DFT results

compound; symmetry; theory; result
MgCoSn3; C2/m; r²SCAN; "absorption of a small sphere in water (400 to 700 nm) 9.1 μm²/μm³; absorption of a small sphere in water (700 to 1350 nm) 3.7 μm²/μm³"
rhombohedral Pt2 Te3; R-3, rhombohedral; r²SCAN; formation energy -0.30 eV per atom